Calculated properties

r²SCAN run on Ti2N2O (space group Fmmm) finished: unit cell volume = 281.7 Å³, number of formula units Z = 4
BEEF-vdW run on Zr3Ti3Ge2P (space group P-62m) finished: volume of the unit cell (9 atoms) = 158.6 Å³
r²SCAN run on Nb3Co8Pt (space group P3m1) finished: unit cell volume = 153.1 Å³, number of formula units Z = 1
GGA-PBE run on Np3Os4Pt5 (space group R3m) finished: cell volume (hexagonal axes) = 653.4 Å³, number of formula units Z = 3
vdW-DF2 run on WAg (space group Cmmm) finished: unit cell volume = 73.01 Å³, number of atoms in the cell = 4, volume per atom = 18.25 Å³
r²SCAN run on Zr4FeN2 (space group Cmcm) finished: unit cell volume (28 atoms) = 423.6 Å³
GGA-PBEsol run on HfZr2N3 (space group C2/m) finished: cell volume (Z = 4) = 279.6 Å³
GGA-PBEsol run on Cd4PbSn3S8 (space group Pmm2) finished: volume of the unit cell = 350.4 Å³, number of formula units Z = 1, volume per atom = 21.90 Å³
PET-OMat-S (machine-learned potential) run on Hg2SSe (space group P3m1) finished: unit cell volume = 115.7 Å³, number of formula units Z = 1
GGA-PBEsol run on In6PAs5 (space group P3m1) finished: unit cell volume (12 atoms) = 332.1 Å³, volume per atom = 27.68 Å³
r2SCAN+rVV10 run on MgZr2Au3 (space group P4/mmm) finished: unit cell volume (Z = 1) = 111.8 Å³
GGA-PBEsol run on Hf2Zr2GaSi (space group C2) finished: volume of the conventional unit cell = 227.7 Å³, number of formula units Z = 2
r²SCAN run on TiGa3Si2 (space group P4/mbm) finished: unit cell volume (24 atoms) = 401.5 Å³
r2SCAN+rVV10 run on SrLa2O2 (space group I4/mmm) finished: unit-cell volume (Z = 2) = 323.6 Å³
rev-vdW-DF2 run on InB7N8 (space group Amm2) finished: conventional cell volume (Z = 2) = 311.9 Å³
r2SCANh run on Cu15Cd8InSi8Te8S24 (space group P1) finished: cell volume V = 1370 Å³, number of atoms in the cell = 64
PET-OMAD-S (machine-learned potential) run on AgInBi (space group F-43m) finished: unit cell volume = 312.1 Å³, number of formula units Z = 4
r2SCAN+rVV10 run on Na3GdI3Br3 (space group R3) finished: unit cell volume (hexagonal axes, 30 atoms) = 1016 Å³
GGA-PBE run on Cu (space group Fm-3m) finished: unit cell volume = 47.96 Å³, number of atoms in the cell = 4
PET-OMAD-S (machine-learned potential) run on Nb2Mo5 (space group C2/m) finished: unit cell volume = 222.4 Å³, number of atoms in the cell = 14
r²SCAN run on NiAuAg2 (space group R3m) finished: conventional cell volume (hexagonal axes) = 190.1 Å³, number of formula units Z = 3
SevenNet-l3i5 (machine-learned potential) run on K2TeO4 (space group I4/mmm) finished: cell volume (Z = 2) = 221.4 Å³
r2SCAN+rVV10 run on MgScInBr6 (space group P312) finished: unit cell volume (9 atoms) = 285.8 Å³, volume per atom = 31.75 Å³
r²SCAN run on Cs2CdZrSe4 (space group Fddd) finished: conventional cell volume (64 atoms) = 3481 Å³